Computed values

Calculations on Ba3HfSn2O9 [P-3m1, trigonal] (600 K) with r²SCAN yield a lattice contribution to the thermal conductivity parallel to a of 3.7 W/(m K), a b-direction phonon thermal conductivity kph of 3.7 W/(m K) and a c-axis lattice thermal conductivity of 3.6 W/(m K).
Calculations on the ZrSiS(001)/Y2MoO6(100) interface with r2SCAN+rVV10 with HSE06 band edges (remark: this method failed a lab check: a barrier's change between two metals on one substrate) yield a Schottky barrier to the conduction band of 0.45 eV and a Schottky barrier to the valence band of 2.88 eV.
With r²SCAN, we obtain for CsAgBiF6 [P1, triclinic] a convex hull distance ΔE_hull of 81 meV/atom, an energy of cohesion of 3.47 eV/atom, a mass density of 5.60 g cm⁻³ and a SOC-corrected formation energy of -2.179 eV/atom.
With r²SCAN, we obtain for a neutral O interstitial in Ba2TiRuO6 [P4/mmm] (30-atom cell, from the pure elements) an energy of formation of 2.2 eV.
With r²SCAN, we obtain for ScFeSi [Pnma] a mean on-site force constant Φii of Sc of 140 N/m, a mean on-site force constant Φii of Fe of 135 N/m and a mean on-site force constant Φii of Si of 168 N/m.
Calculations on ZnTe [F-43m] (at 600 K) with r2SCAN+rVV10 yield a 50% thermal conductivity accumulation frequency of 33 cm-1 and a 90% thermal conductivity accumulation frequency of 79 cm-1.
With HSE06, we obtain for the V(Si)-F(O) associate in sinoite (Si2N2O) (remark: the host may rearrange around F_O–v_Si(+1); a lower state of v_Si(+1) may be missing; v_Si can rearrange into a lower defect) an association energy for Fermi energy at the valence band edge (energy cost of separating the pair) of 2.23 eV.
With r²SCAN, we obtain for La2Co5B4 [C2/m] a mean Bader basin volume V_Bader of La of 19.5 Å³, a mean Bader basin volume V_Bader of Co of 12.7 Å³ and a mean Bader basin volume V_Bader of B of 8.9 Å³.